Simulation summary

When Li<sub>2</sub>AgPtCl<sub>8</sub> (P-1, no. 2) is calculated with r2SCAN, the VB1–VB2 splitting in the spin channel of the VBM is 0.62 eV.
We ran r2SCAN on Fr<sub>2</sub>TcF<sub>6</sub> (Fm-3m, no. 225) and found that its VB1–VB2 splitting in the spin channel of the VBM is 0.00 eV and its depth of the opposite-spin valence-band top below the VBM is 2.81 eV.
We ran r2SCAN on Gd<sub>2</sub>GaSbO<sub>7</sub> (Imma, no. 74) and found that its VB1–VB2 splitting in the spin channel of the VBM is 0.15 eV.
We ran r2SCAN+rVV10 on KLiPuCl<sub>6</sub> (P-31c, no. 163) and found that its VB1–VB2 splitting in the spin channel of the VBM is 0.00 eV.
We ran r2SCAN on Na<sub>2</sub>ScCrS<sub>4</sub> (P2/m, no. 10) and found that its VB1–VB2 splitting in the spin channel of the VBM is 0.00 eV.
We ran r2SCAN+rVV10 on C<sub>7</sub>H<sub>12</sub>Cl<sub>3</sub>CuNO (P-1, no. 2) and found that its VB1–VB2 splitting in the spin channel of the VBM is 0.01 eV.
When TcHBrCl6 (P1) is calculated with r2SCAN+rVV10, the VB1–VB2 splitting in the spin channel of the VBM is 0.22 eV.
We ran r2SCAN on KIn<sub>2</sub>F<sub>8</sub> (C2/m, no. 12) and found that its VB1–VB2 splitting in the spin channel of the VBM is 0.03 eV and its depth of the opposite-spin valence-band top below the VBM is 0.02 eV.
We ran r2SCAN on Ba<sub>3</sub>Cu<sub>2</sub>PuO<sub>9</sub> (C2/m, no. 12) and found that its VB1–VB2 splitting in the spin channel of the VBM is 0.18 eV.
We ran r2SCAN+U on TlZnMoF<sub>6</sub> (Imma, no. 74) and found that its VB1–VB2 splitting in the spin channel of the VBM is 0.00 eV.
We ran r2SCAN on EuAg<sub>2</sub>SiS<sub>4</sub> (I222, no. 23) and found that its VB1–VB2 splitting in the spin channel of the VBM is 0.00 eV and its depth of the opposite-spin valence-band top below the VBM is 0.34 eV.
We ran r2SCAN on Fr<sub>2</sub>PuO<sub>4</sub> (I4/mmm, no. 139) and found that its VB1–VB2 splitting in the spin channel of the VBM is 0.81 eV.
When Ag<sub>2</sub>AlGeS<sub>4</sub> (I-4, no. 82) is calculated with r2SCAN, the VB1–VB2 splitting in the spin channel of the VBM is 1.30 eV.
When SrCoAsO<sub>6</sub> (P312, no. 149) is calculated with r2SCAN+U, the VB1–VB2 splitting in the spin channel of the VBM is 0.18 eV.
We ran r2SCAN+U+rVV10 on MnZrCl<sub>6</sub> (R-3, no. 148) and found that its VB1–VB2 splitting in the spin channel of the VBM is 0.02 eV.
When Rb3PuNb2O8 (P-3m1) is calculated with r2SCAN, the VB1–VB2 splitting in the spin channel of the VBM is 0.14 eV.